First-principles data

According to vdW-DF3-opt2, YAsV₂O₈ (I-4m2) has a unit cell volume of 307.1 Å³ and a number of formula units Z of 2.

According to r2SCAN-L, Cr₈BC₃ (P422) has a unit cell volume (Z = 1) of 107.8 Å³.

According to PET-OMat-S (machine-learned potential), ordered MgPb₂Se₂.₅Te₀.₅ (P3m1) has a unit cell volume (12 atoms) of 431.9 Å³ and a volume per atom of 36.00 Å³.

According to DFT (PBEsol), chalcopyrite lithium indium ditelluride (I-42d) has a unit cell volume (Z = 4) of 518.3 Å³ and a volume per atom of 32.39 Å³.

According to DFT (LDA), intermetallic MgZn₈ (I4/mmm) has a unit cell volume (18 atoms) of 257.2 Å³ and a volume per atom of 14.29 Å³.

At the DFT (r2SCAN) level, B2 cobalt monoaluminide (Pm-3m) shows a unit cell volume (2 atoms) of 22.65 Å³.

According to OFR2, intermetallic MgPt₂Ga (Fmmm) has a unit cell volume of 235.9 Å³ and a number of atoms in the cell of 16.

At the DFT (r2SCAN) level, intermetallic Y₂CoSn₄ (Amm2) shows a unit cell volume of 331.9 Å³ and a number of atoms in the cell of 14.

At the DFT (r2SCAN) level, BiO₂ (dibismuth tetroxide) (P4₂/mnm) shows a unit cell volume (6 atoms) of 92.04 Å³.

At the vdW-DF2 level, intermetallic Ag₈Al (I4/mmm) shows a unit cell volume of 352.9 Å³, a number of formula units Z of 2 and a volume per atom of 19.60 Å³.

At the MACE-MPA-0 (machine-learned potential) level, HfTi2O (Cmmm) shows a unit cell volume (Z = 2) of 117.1 Å³.

At the DFT (r2SCAN) level, intermetallic W₆Mo (I4/mmm) shows a unit cell volume of 222.2 Å³, a number of formula units Z of 2 and a volume per atom of 15.87 Å³.

At the DFT (r2SCAN) level, YZrAg6 (Pmm2) shows a unit cell volume (8 atoms) of 153.3 Å³ and a volume per atom of 19.16 Å³.

At the MACE-MPA-0 (machine-learned potential) level, intermetallic PdNi₂ (P-3m1) shows a unit cell volume (Z = 1) of 37.89 Å³.

At the DFT (r2SCAN) level, rhodium copper telluride (RhCuTe₄) (P2/m) shows a unit cell volume (Z = 1) of 154.7 Å³.

According to MACE-MPA-0 (machine-learned potential), Cd2SeS (Cmmm) has a unit cell volume of 473.9 Å³ and a number of formula units Z of 4.

According to PET-OMat-S (machine-learned potential), Ru4Ag2CuNi5 (Cm) has a unit cell volume of 316.9 Å³, a number of atoms in the cell of 24 and a volume per atom of 13.20 Å³.

According to DFT (r2SCAN), CsTi₆Ge₆Te₆ (Fmmm) has a unit cell volume (76 atoms) of 2035 Å³ and a volume per atom of 26.77 Å³.

According to DFT (r2SCAN), titanium tantalum boride (Ti₂TaB₄) (Pmm2) has a unit cell volume of 68.81 Å³ and a number of formula units Z of 1.

At the optB88-vdW level, La2ZrS5 (Pnma) shows a unit cell volume (32 atoms) of 705.3 Å³.

At the DFT (r2SCAN) level, Ti₂RhCu₂Ge₂Si₂ (P4/nmm) shows a unit cell volume of 1045 Å³ and a number of atoms in the cell of 72.

At the PET-OMat-S (machine-learned potential) level, MnRhB₂P₂ (Pm) shows a unit cell volume of 66.87 Å³ and a number of atoms in the cell of 6.

According to DFT (r2SCAN), CaTh4Pd15 (P4/mmm) has a unit cell volume of 363.0 Å³ and a number of atoms in the cell of 20.

At the r2SCAN+rVV10 level, WSb₂F (Pmmn) shows a unit cell volume of 176.6 Å³ and a number of formula units Z of 2.